First-principles data

Crystal; Symmetry; Functional; Remark; Result
cubic Sr2NiSbO6; Fm-3m; PBEsol+DMFT; -; Sommerfeld constant 9.98 mJ/(mol K²)
amorphous B69N31 at 2.935 g/cm³; -; r2SCAN+rVV10; a learned potential made the glass; "vibrational entropy at 300 K 0.684 k_B per atom; E_ZPE 139 meV atom⁻¹"
monoclinic Ti6VAl5; P2/m; r²SCAN; -; "E_hull 17 meV atom⁻¹; cohesive energy 4.60 eV per atom; total DOS at the Fermi energy 0.57 per eV per atom; band-structure Sommerfeld coefficient γ_band 16.1 mJ/(mol K²); ρ 4.05 g/cm3"
monoclinic Cd3Te2Se; Cc; r2SCAN+rVV10; -; "constant-volume heat capacity at 50 K 75.0 J/(mol K); constant-volume heat capacity at 100 K 118.8 J/(mol K); constant-volume heat capacity at 200 K 140.4 J/(mol K); constant-volume heat capacity at 298 K 145.2 J/(mol K); constant-volume heat capacity at 600 K 148.8 J/(mol K); constant-volume heat capacity at 1000 K 149.4 J/(mol K)"
orthorhombic MnRh3Zn2; Cmmm; r²SCAN; -; "E_hull 0.0 meV atom⁻¹; cohesive energy 4.20 eV per atom; total DOS at the Fermi energy 0.49 per eV per atom; band-structure Sommerfeld coefficient γ_band 6.96 mJ/(mol K²); ρ 10.18 g/cm3"
tetragonal Co2ZnGa; I4/mmm; PBEsol+DMFT; -; Sommerfeld constant 38.792 mJ/(mol K²)
orthorhombic ZrMnFe; Amm2; r²SCAN; -; "E_hull 43 meV atom⁻¹; cohesive energy 4.67 eV per atom; total DOS at the Fermi energy 0.60 per eV per atom; band-structure Sommerfeld coefficient γ_band 4.23 mJ/(mol K²); ρ 7.15 g/cm3"
Sc3Mg2Ni3; P63/mcm; r²SCAN; -; "E_hull 76 meV atom⁻¹; cohesive energy 3.96 eV per atom; total DOS at the Fermi energy 0.80 per eV per atom; band-structure Sommerfeld coefficient γ_band 15.04 mJ/(mol K²); ρ 4.33 g/cm3"
rhombohedral TaNb2N3; R32; PET-OMAD-S (machine-learned potential); -; "lowest ω_opt(Γ) (< 0 if imaginary) 227.0 1/cm; mean coefficient of linear thermal expansion at T = 300 K 5.408 ppm/°C; CTE perpendicular to c at 300 K 5.806 ppm/°C; c-axis coefficient of thermal expansion (CTE) at 300 K 4.612 ppm/°C; Grüneisen coefficient at a temperature of 300 K 1.661; constant-pressure heat capacity at 300 K 114.18 J/(mol K)"
Sr2CoIr; R3m; r2SCAN+rVV10; -; "E_hull 47 meV atom⁻¹; cohesive energy 4.24 eV per atom; total DOS at the Fermi energy 0.60 per eV per atom; band-structure Sommerfeld coefficient γ_band 5.64 mJ/(mol K²); ρ 5.88 g/cm3; spin-orbit-corrected formation energy per atom -0.109 eV per atom"
inverse spinel nickel thioindate (NiIn2S4); Imma; r²SCAN; -; "phonon entropy Sph(50 K) 21.0 J/(mol K); phonon entropy Sph(100 K) 67.2 J/(mol K); phonon entropy Sph(200 K) 151.2 J/(mol K); phonon entropy Sph(298 K) 212.1 J/(mol K); phonon entropy Sph(600 K) 328.3 J/(mol K); phonon entropy Sph(1000 K) 416.5 J/(mol K)"
trigonal MgBe2As2; P-3m1; r²SCAN; -; "phonon entropy Sph(50 K) 7.5 J/(mol K); phonon entropy Sph(100 K) 32.0 J/(mol K); phonon entropy Sph(200 K) 82.0 J/(mol K); phonon entropy Sph(298 K) 121.5 J/(mol K); phonon entropy Sph(600 K) 201.0 J/(mol K); phonon entropy Sph(1000 K) 263.0 J/(mol K)"